O4Sb2Sr [C2/m] by rVV10 -> lowest optical phonon at the zone centre (negative if imaginary) 43.38 cm⁻¹
Cd3SeSnTe3 [Amm2], shear strain of +4.5% between the [100] and [010] directions by hybrid DFT (HSE06) -> calculated smallest direct gap 1.390 eV, energy relative to the unstrained cell 2.267 meV/atom, shear stress 0.485 GPa